Calculated properties

V3WSi3Ge [Pm, No. 6] by DFT-PBEsol -> unit cell volume 108.6 Å³, number of formula units Z 1
GaAl [P-6m2, No. 187] by SevenNet-l3i5 (machine-learned potential) -> unit-cell volume 35.52 Å³, number of formula units Z 1
IrB [P63/mmc] by rMS-RPBEl -> cell volume 41.51 Å³, number of formula units Z 2
NbVW2 [C2/m] by DFT-PBE -> unit cell volume (32 atoms) 508.7 Å³, volume per atom 15.90 Å³
GaCd2CuTe4 [I-4, No. 82] by DFT (r2SCAN) -> cell volume (16 atoms) 495.8 Å³
Pb3Sn [P3m1, No. 156] by PET-OMat-S (machine-learned potential) -> volume of the conventional unit cell 167.5 Å³, number of formula units Z 1, volume per atom 41.87 Å³
Hf2RhZn [P4/mmm] by SevenNet-0 (machine-learned potential) -> cell volume V 71.14 Å³, number of formula units Z 1, volume per atom 17.79 Å³
antiperovskite AlSc3C [Pm-3m, No. 221] by DFT (LDA) -> volume of the conventional unit cell 86.51 Å³, number of formula units Z 1
Mo2NbRuO10 [P4mm, No. 99] by PET-OMat-S (machine-learned potential) -> volume of the unit cell 195.6 Å³, number of formula units Z 1
cubic PbBaO3 [Pm-3m, No. 221] by DFT-PBEsol -> cell volume 79.18 Å³, number of formula units Z 1
Cd4Ag4Ba3 [Immm, No. 71] by DFT (r2SCAN) -> cell volume V (22 atoms) 648.1 Å³
MnCa2O4 [I4_1/acd, No. 142] by DFT (r2SCAN) -> unit cell volume (56 atoms) 641.8 Å³
RbAlSiO4 [I-4] by SCAN+rVV10 -> unit cell volume 225.4 Å³, number of atoms in the cell 14
Al5Ti4Pt [P4/m, No. 83] by r2SCAN-L -> unit cell volume 156.9 Å³, number of atoms in the cell 10, volume per atom 15.69 Å³
tetragonal BiOI [P4/nmm] by rev-vdW-DF2 -> unit cell volume (6 atoms) 148.9 Å³
GeSiO4 [C2, No. 5] by PET-OMat-S (machine-learned potential) -> volume of the conventional unit cell 390.6 Å³, number of formula units Z 4
AlSiTe [R-3m, No. 166] by rVV10 -> conventional cell volume (hexagonal axes, 18 atoms) 500.7 Å³, volume per atom 27.82 Å³
ZnInI4Br [R3] by r2SCAN+U+rVV10 -> unit cell volume (hexagonal axes, 21 atoms) 973.8 Å³
Fe2Ni [Fm-3m, No. 225] by PET-OMat-S (machine-learned potential) -> cell volume 162.1 Å³, number of formula units Z 4
Ag2CaS4 [I4_1/a, No. 88] by r2SCAN+D3(BJ) -> cell volume V 581.3 Å³, number of formula units Z 4, volume per atom 20.76 Å³
MgVF6 [Cm] by DFT-PBEsol -> unit cell volume 664.9 Å³, number of formula units Z 6
Zn5Mg3B [P-62m, No. 189] by DFT-PBEsol -> unit cell volume 136.5 Å³, number of atoms in the cell 9, volume per atom 15.17 Å³
Nb4Au [I4/m] by r2SCAN+SOC -> unit cell volume (Z = 2) 178.7 Å³, volume per atom 17.87 Å³
Ba2ZnP2O8 [C2/m, No. 12] by DFT (r2SCAN) -> unit-cell volume (Z = 2) 420.7 Å³